At the r²SCAN+rVV10 level, monoclinic Pb2ZnO2Br2 (No. 12) shows a hole effective mass (harmonic mean over directions) of 0.841 m_0.
According to HSE06, Al4CO4 (Cmc21) (+2% biaxial strain in the (001) plane) (remark: doubtful) has a hole effective mass (harmonic mean over directions) of 2.184 m_0.
According to rVV10, WSSe (Pm) has a hole effective mass (harmonic mean over directions) of 0.794 m_0.
At the AM05+U level, rhombohedral Zn2GeO4 (No. 148) (remark: doubtful) shows a hole effective mass (harmonic mean over directions) of 4.466 m_0.
At the rVV10 level, monoclinic C4O2S4 (No. 14) (P = 0.5 GPa) shows a hole effective mass (harmonic mean over directions) of 2.728 m_0.
At the optPBE-vdW level, cubic Ca2YAuO6 (No. 225) (remark: doubtful) shows a hole effective mass (harmonic mean over directions) of 2.181 m_0.
According to PBEsol, cubic HfTa2O7 (No. 205) has a hole effective mass (harmonic mean over directions) of 5.547 m_0, a Voigt–Reuss–Hill shear modulus of 29.05 GPa, a VRH Young's modulus of 74.25 GPa, an elastic stiffness c11 of 104.6 GPa and an elastic stiffness c12 of 31.32 GPa.
At the r2SCAN level, YTlB2O6 (R-3) shows a hole effective mass (harmonic mean over directions) of 1.435 m_0.
At the r2SCAN level, trigonal RbKAg2Se2 (No. 164) shows a hole effective mass (harmonic mean over directions) of 0.165 m_0.
At the PBEsol level, KMg4SbBi2 (P4/mmm) shows a hole effective mass (harmonic mean over directions) of 0.335 m_0, a Voigt–Reuss–Hill shear modulus of 8.80 GPa, a VRH Young's modulus of 23.50 GPa, an elastic stiffness c11 of 59.37 GPa and an elastic stiffness c12 of 9.35 GPa.
According to PBEsol, tetragonal Mg2CdZnO4 (No. 99) has a hole effective mass (harmonic mean over directions) of 0.637 m_0, a Voigt–Reuss–Hill shear modulus of 68.76 GPa, a VRH Young's modulus of 179.7 GPa, an elastic stiffness c11 of 272.7 GPa and an elastic stiffness c12 of 91.29 GPa.
At the PBEsol+SOC level, tetragonal RbNaLi2Te2 (No. 99) (remark: doubtful) shows a hole effective mass (harmonic mean over directions) of 0.663 m_0.